DFT results

formula & space group & functional & result \\
\hline
Ca2O8Te3 & C2/c, #15 & r2SCAN & cell volume V 965.1 Å³; number of formula units Z 4 \\
rhombohedral OPPrZn & - & r2SCAN & cell volume V (hexagonal axes) 434.9 Å³; number of formula units Z 6; volume per atom 18.12 Å³ \\
Al5GaSb6 & P3m1, #156 & PBEsol & cell volume V (Z = 1) 348.9 Å³ \\
Ge2Nb3SiTi3 & P-62m, #189 & mBEEF & cell volume V (9 atoms) 143.6 Å³ \\
BeF5KNa2 & I4/mcm, #140 & r2SCAN & cell volume V 437.4 Å³; number of atoms in the cell 36; volume per atom 12.15 Å³ \\
HfZr2Ag & P4/mmm & PET-OMat-S (machine-learned potential) & cell volume V 86.16 Å³; number of formula units Z 1; volume per atom 21.54 Å³ \\
MoSeTe & P-3m1, #164 & optB86b-vdW & cell volume V 137.2 Å³; number of formula units Z 2 \\
MgN2Ti & I-42d, #122 & r2SCAN & cell volume V (16 atoms) 199.7 Å³ \\
Cu2Zr3 & P4/mmm, #123 & r2SCAN & cell volume V (10 atoms) 185.4 Å³ \\
GeS10Zn9 & C2221, #20 & r2SCAN & cell volume V (80 atoms) 1598 Å³ \\
lanthanum bismuthide & P4/mmm, #123 & PBEsol & cell volume V (Z = 1) 61.80 Å³ \\
wurtzite AlP & P63mc & LAK & cell volume V 83.06 Å³; number of atoms in the cell 4 \\
AlCaIrZn & Amm2, #38 & r2SCAN & cell volume V 313.9 Å³; number of atoms in the cell 16 \\
Al6GaSb7 & I-4m2, #119 & PET-OMat-S (machine-learned potential) & cell volume V (Z = 2) 845.5 Å³ \\
chalcopyrite As2BeSi & I-42d, #122 & r²SCAN+rVV10 & cell volume V (16 atoms) 300.6 Å³; volume per atom 18.79 Å³ \\
CLa23O48SrV7 & Pm, #6 & HSE06 & cell volume V 1265 Å³; number of formula units Z 1; volume per atom 15.81 Å³ \\
CuFrNpTe3 & P21/m, #11 & r²SCAN+rVV10 & cell volume V (Z = 2) 445.1 Å³ \\
K & Im-3m & LDA & cell volume V (2 atoms) 124.9 Å³; volume per atom 62.43 Å³ \\
Be2Br3I & Cm, #8 & PET-OMat-S+D3(BJ) (machine-learned potential) & cell volume V 342.0 Å³; number of atoms in the cell 12 \\
Li2S3Te & P21/c, #14 & r2SCAN & cell volume V (24 atoms) 495.8 Å³; volume per atom 20.66 Å³ \\
AgCrF3O3V & P212121, #19 & r²SCAN+U & cell volume V (Z = 4) 451.4 Å³ \\
STeZn2 & R3m, #160 & PBE & cell volume V (hexagonal axes, 12 atoms) 299.4 Å³ \\
CLu4S3 & I4/mmm, #139 & HSE06 & cell volume V (16 atoms) 297.6 Å³; volume per atom 18.60 Å³ \\
Co2Mo2W & I4mm, #107 & PET-OMat-S (machine-learned potential) & cell volume V 137.7 Å³; number of atoms in the cell 10; volume per atom 13.77 Å³ \\